Computed values

Task: estimate the r²SCAN with HSE06 band edges result for Mg vacancy in Sr2MgMoO6 in I4/m (in the growth that favours it most) (remark: further charges may be stable).
Answer: formation energy ΔE$_f$ with the Fermi level at the center of the bandgap 2.48 eV

Task: estimate the DFT-r2SCAN result for Fe2Rh6Ir in C2/m.
Answer: bulk modulus B$_0$ 251 GPa

Q: What does MACE-MPA-0 (machine-learned potential) give for ZnIn$_4$P$_4$Se in R3m?
A: The E$_{form}$ is -0.32 eV per atom.

Q: What does DFT-r2SCAN give for KTl(CN)$_4$ in I4$_1$/a?
A: The bulk modulus B$_0$ is 10 GPa.

Task: estimate the r²SCAN+U result for Na$_2$LiTiCl$_6$ in P1.
Answer: computed direct gap E$_g$^dir 1.79 eV

Q: What does HSE03 give for stannite-type Cu$_2$ZnSnS$_4$ (+2.25% [110] uniaxial strain, lateral dimensions fixed)?
A: The computed VBM–CBM gap is 1.00 eV.

Task: estimate the DFT-r2SCAN result for In$_2$WN$_2$ in P$\bar{6}$m2.
Answer: magnetic moment per atom 0.00 μB/atom

Q: What does r²SCAN+rVV10 give for Ba$_3$CaY$_3$Te$_8$ in R$\bar{3}$m?
A: The electronic density of states at the Fermi level N(E$_F$) is 0.23 per eV per atom.

Q: What does MACE-MPA-0 (machine-learned potential) give for WSi$_4$C$_5$ in R3m?
A: The polycrystalline shear modulus in the Voigt-Reuss-Hill approximation is 130.3 GPa, the E$_{VRH}$ is 323.5 GPa, the C$_{11}$ is 389.2 GPa, the C$_{12}$ is 114.7 GPa, the C$_{13}$ is 103.5 GPa and the C$_{33}$ is 453.0 GPa.

Task: estimate the DFT-r2SCAN result for Sr3Ir2C in C2/c.
Answer: unscreened plasma frequency 3.21 eV, √⟨v_F²⟩ 4.47 ×10⁵ m/s, interconnect figure of merit ρλ 23.1 ×10⁻¹⁶ Ω m², minimum plasma frequency 1.47 eV, ħω_p (max) 5.09 eV and ρλ along the most favorable axis 9.68 ×10⁻¹⁶ Ω m²

Q: What does DFT-r2SCAN give for Ca$_2$Pt$_4$AuGe$_3$ in P$\bar{4}$m2?
A: The N(E$_F$) with SOC is 0.53 per eV per atom.

Task: estimate the vdW-DF3-opt2 result for Mg$_6$Pt$_5$Ag in P2/m (remark: doubtful: it includes the strain energy of another functional's geometry).
Answer: E$_{form}$ -0.76 eV per atom

Q: What does PET-OMat-S (machine-learned potential) give for MoCo$_2$ in Immm (under biaxial strain of +1% in the (001) plane)?
A: The softest optical mode frequency at q = 0 (negative if unstable) is 128.0 cm^-1.

Task: estimate the DFT-r2SCAN result for MgCuAgAu in F-43m.
Answer: wavelength of the reflectance dip 450 nm and reflectance at the dip 45 %

Q: What does DFT-r2SCAN give for Na$_3$NpTi$_2$S$_6$ in C2/m?
A: The magnetic moment per atom is 0.50 μB/atom.

Task: estimate the DFT-r2SCAN result for Zr$_8$In$_2$C$_3$N$_3$ in P$\bar{3}$m1.
Answer: colour parameter L* 79, CIELAB a* -2, yellowness (b*) 7 and chroma in the CIE L*a*b* colour space 7

Task: estimate the DFT-r2SCAN result for Ba3ZrF10 in Cmcm.
Answer: hole effective mass along [001] 8.5 m_e, m$_h$* (∥ a) 17 m_e and effective mass of holes in the b direction 31 m_e

Task: estimate the DFT-r2SCAN result for SrLaAu2 in P4/mmm.
Answer: E$_{form}$ -0.82 eV per atom

Task: estimate the MACE-MPA-0 (machine-learned potential) result for Ba2IrO6 in Fm-3m.
Answer: softest optical mode frequency at q = 0 (negative if unstable) -68.59 cm^-1

Task: estimate the DFT-r2SCAN result for TaRh in Pmma.
Answer: electronic DOS in a window of about ±0.2 eV centered on the Fermi energy 0.827 states/eV per atom and mean carrier speed at the Fermi energy 4.539 10⁵ m/s

Q: What does r²SCAN with HSE06 band edges give for InRu on a SiO$_2$ substrate (remark: a learned potential made the glass; doubtful)?
A: The p-type barrier height is 5.224 eV.

Q: What does r²SCAN+rVV10 give for CePuBr6 in C2/m?
A: The magnitude of the Ce spin magnetic moment with spin-orbit coupling is 1.01 μB, the magnitude of the Pu spin magnetic moment with spin-orbit coupling is 4.63 μB and the total spin moment (SOC included) is 5.85 μB per formula unit.

Task: estimate the DFT-r2SCAN result for the (2 0 $\bar{1}$) face of Hf$_2$Zr$_2$C$_3$ in C2/m (Zr termination above C).
Answer: specific surface energy 2.61 J/m^2

Task: estimate the DFT-PBEsol result for Sr$_4$Ir$_2$Cd$_3$In in Cm.
Answer: electronic DOS in a window of about ±0.4 eV centered on the Fermi energy 0.578 states/eV per atom and Sr$_2$IrCd$_2$–Sr$_2$IrIn$_2$ mixing energy (C2/m endmembers as reference) -6.624 meV/atom

Task: estimate the DFT-r2SCAN result for Ba$_5$Mg$_4$Zn$_4$ in I4/m.
Answer: shear elastic modulus 12.7 GPa, Young's modulus (Y) 32.3 GPa, Poisson's coefficient ν 0.27, density ρ 4.11 g/cm^3, bulk modulus of elasticity 23.2 GPa and universal anisotropy 0.30

Task: estimate the r²SCAN+U result for MgCoSn2V3(PO4)6 in P1.
Answer: magnetic moment per atom 0.22 μB/atom

Q: What does r²SCAN+U give for RbAgNpCl6 in P-31c?
A: The ΔE$_{hull}$ is 8 meV/atom and the density ρ is 3.50 g/cm^3.

Task: estimate the DFT-PBEsol result for CrAu$_2$ in Pnma (at 6 gigapascals).
Answer: electronic DOS in a window of about ±0.4 eV centered on the Fermi energy 0.675 states/eV per atom and largest atomic spin magnetic moment 3.319 μB

Q: What does DFT-r2SCAN give for Hf$_2$TiNi$_2$Pd$_2$As$_4$ in Pm?
A: The electronic density of states at the Fermi level N(E$_F$) is 0.14 per eV per atom.

Q: What does DFT-PBEsol give for MgSn2 in C2/c (on the lattice of MgIn2)?
A: The electronic DOS in a window of about ±0.2 eV centered on the Fermi energy is 0.454 states/eV per atom, the orientationally averaged unscreened plasma frequency is 7.034 eV and the product of resistivity and electron mean free path, averaged over directions is 10.46 10⁻¹⁶ Ω m².

Task: estimate the DFT-HSE06 result for FeAuF$_6$ in R32.
Answer: computed direct gap E$_g$^dir 3.23 eV

Q: What does r²SCAN+U give for Mg3VO4 in Pm-3m?
A: The site magnetic moment (max.) is 2.19 μB, the net magnetization is 0.00 T and the E(lowest non-FM order) − E(FM) is -107 meV per magnetic atom.